{"formula": "Ca4P6O19", "sg": "P-1", "case": "O vacancy, site 2i at 0.18 0.97 0.44", "xc": "r2SCAN with HSE06 band edges", "remark": "further charges may be stable", "E_ZPL (electron capture, initial charge +1) [eV]": 4.77, "relaxation energy E_rel (electron capture, initial charge +1) [eV]": 1.94, "avg. phonon energy (e⁻ capture at q = +1) [meV]": 78, "lower bound on the HR factor for electron capture at charge +1": 24.9, "classical activation energy for non-radiative electron capture by a centre of charge +1 [eV]": 1.03, "peak emission energy Eem for electron capture at charge +1 (if radiative) [eV]": 2.83}
{"formula": "triclinic SrZr(PO₄)₂", "sg": "P-1, #2", "case": "Nb at the Zr position", "xc": "r2SCAN with HSE06 band edges", "zero-phonon transition energy for hole capture by the q = 0 defect [eV]": 3.40, "lattice relaxation energy for hole capture by the 0 charge state [eV]": 1.01, "average phonon energy ⟨ħω⟩ for hole trapping at a defect of charge 0 [meV]": 88, "S (Huang–Rhys, lower bound) for h⁺ capture at q = 0": 11.5, "classical hole capture barrier from the configuration coordinate diagram (initial charge 0) [eV]": 1.40, "PL band maximum ħω_max for radiative capture of a VBM hole in charge state 0 [eV]": 2.38}
{"formula": "tetragonal BaTe₂", "sg": "I4/mcm, #140", "case": "N at the Te position", "xc": "r2SCAN+rVV10 with HSE06 band edges", "E_ZPL (electron capture, initial charge 0) [eV]": 0.88, "relaxation energy E_rel (electron capture, initial charge 0) [eV]": 0.44, "avg. phonon energy (e⁻ capture at q = 0) [meV]": 25, "classical activation energy for non-radiative electron capture by a centre of charge 0 [eV]": 0.11, "peak emission energy Eem for electron capture at charge 0 (if radiative) [eV]": 0.44, "free-to-bound emission linewidth at room temperature (electron capture in charge state 0) [eV]": 0.37}
{"formula": "tetragonal Y₄Si₂O₇S₃", "sg": "I4₁/amd, #141", "case": "N at the O position, crystallographic site 8e, x/a = 0, y/b = 0.25, z/c = 0.15", "xc": "r2SCAN with HSE06 band edges", "remark": "further charges may be stable", "E_ZPL (electron capture, initial charge 0) [eV]": 2.61, "relaxation energy E_rel (electron capture, initial charge 0) [eV]": 0.76, "avg. phonon energy (e⁻ capture at q = 0) [meV]": 54, "lower bound on the HR factor for electron capture at charge 0": 13.9, "classical activation energy for non-radiative electron capture by a centre of charge 0 [eV]": 1.14, "peak emission energy Eem for electron capture at charge 0 (if radiative) [eV]": 1.86}
{"formula": "MgZn3Se4", "sg": "P-43m", "case": "N on Se's site", "xc": "r2SCAN with HSE06 band edges", "remark": "further charges may be stable", "E_ZPL (electron capture, initial charge 0) [eV]": 2.37, "relaxation energy E_rel (electron capture, initial charge 0) [eV]": 0.76, "avg. phonon energy (e⁻ capture at q = 0) [meV]": 16, "lower bound on the HR factor for electron capture at charge 0": 46.7, "classical activation energy for non-radiative electron capture by a centre of charge 0 [eV]": 0.86, "peak emission energy Eem for electron capture at charge 0 (if radiative) [eV]": 1.61}